DFT results

Crystal, Symmetry, System, Theory, Mean distance to the nearest neighbour [Å], Shortest distance from Br to its first shell of neighbours [Å], Longest distance from Br to its first shell of neighbours [Å]
potassium palladium bromide (K2PdBr4), P4/mmm, "+3% uniaxial deformation along [001], cell otherwise fixed", DFT-r2SCAN, 2.740, 2.460, 2.460